Simulation summary

neptunium disilicide in C2/c, No. 15 by DFT-LDA → unit-cell volume 206.5 Å³, number of formula units Z 4
MgGeSb2O8 in C2/m, No. 12 by vdW-DF2 → unit-cell volume 323.7 Å³, number of formula units Z 2
tetrahedrite Cu12Sb4S13 by HSE → unit-cell volume (Z = 2) 1125 Å³, volume per atom 19.40 Å³
Zn8S5Se2Te in P3m1, No. 156 by PET-OMAD-S (machine-learned potential) → unit-cell volume 336.0 Å³, number of atoms in the cell 16